Simulation summary

[DFT (r2SCAN)] AsGeNi₃ [Pmmn]: electrons per atom (filled shells, Ni 3d) = 8.9, band centre from the Fermi level (filled shells, Ni 3d) = -2.25 eV, electrons per atom (filled shells, Ge 4s) = 1.5, band centre from the Fermi level (filled shells, Ge 4s) = -9.82 eV, electrons per atom (filled shells, Ge 4p) = 3.0, band centre from the Fermi level (filled shells, Ge 4p) = -4.62 eV
[r2SCAN with spin–orbit coupling] AgCuGeHgS₄ [I4̄] (remark: The undoped crystal's own electrons and holes change the coefficient by 10 μV/K or more up to 10¹⁸ per cm³ at 300 K, up to 10¹⁹ at 600 K and up to 10²⁰ at 900 K, and the second set's often at heavier doping and lower temperature too. Those values, of which some even have their sign reversed, hang on the gap, and on giving electrons and holes the same relaxation time. r2SCAN usually makes a gap too narrow. HSE06 gives these bands a gap of 1.03 eV): undoped conductivity over relaxation time (300 K) = 0.010 ×10¹⁸ per Ω m s, undoped conductivity over relaxation time (600 K) = 0.35 ×10¹⁸ per Ω m s, undoped conductivity over relaxation time (900 K) = 1.4 ×10¹⁸ per Ω m s
[r2SCAN+rVV10] Sb17S27 [P1]: mean Bader basin volume (Sb) = 21.1 Å³, mean Bader basin volume (S) = 27.0 Å³
[DFT (r2SCAN)] Au6ZnSb [C2/m]: colour CIELAB (L*) = 85, colour CIELAB (a*) = 2, colour CIELAB (b*) = 4, colour CIELAB (C*) = 4
[r2SCAN with spin–orbit coupling] BLiSi₂ [P4₂/nmc], valence-band holes: highest power factor over relaxation time (300 K) = 16 ×10¹⁰ W/(m K² s), highest power factor over relaxation time (600 K) = 40 ×10¹⁰ W/(m K² s), highest power factor over relaxation time (900 K) = 63 ×10¹⁰ W/(m K² s)
[r2SCAN+rVV10] BrGaHf₃InN₃Se [P3̄]: volume = 17.8 Å³/atom
[DFT (r2SCAN)] La₂OSe₂ [Ibam]: elastic constant (C11) = 80.5 GPa, elastic constant (C12) = 73.6 GPa, elastic constant (C13) = 48.6 GPa, elastic constant (C22) = 136 GPa, elastic constant (C23) = 44.9 GPa, elastic constant (C33) = 135 GPa
[DFT (r2SCAN)] BiMg₃N [P6₃/mmc]: shear modulus = 57 GPa, Young's modulus = 137 GPa
[DFT (r2SCAN)] As₄Ba₃Ni₄ [Pmmm]: net magnetic moment = 0.00 μB/atom
[DFT (r2SCAN)] Cu₂IrMg₃Y₃ [P6̄2m]: width of hyperbolic range = 0.00 eV, mean interband ε2 from 800 to 2500 nm = 39
[DFT (r2SCAN)] Pd₉Sb₂Sn [P4/mmm]: unscreened plasma energy of free electrons = 3.81 eV, least unscreened plasma energy over polarisations = 3.26 eV, lowest plasmon = 13.88 eV, plasmonic quality −ε1/ε2 at 633 nm = 0.23, sunlight absorbed by an opaque piece = 38 %, daylight through a 10 nm film = 17 %
[HSE06 with spin–orbit coupling] F₆K₃NO₃Si [P6₃/mmc], CB electrons (remark: The electrons are so heavy that they may hop rather than move in bands, which the calculation assumes): Seebeck coefficient at 900 K (doping 1e+18 per cm³) = -758 μV/K, Seebeck coefficient at 900 K (doping 1e+19 per cm³) = -559 μV/K, Seebeck coefficient at 900 K (doping 1e+20 per cm³) = -360 μV/K, Seebeck coefficient at 900 K (doping 1e+21 per cm³) = -157 μV/K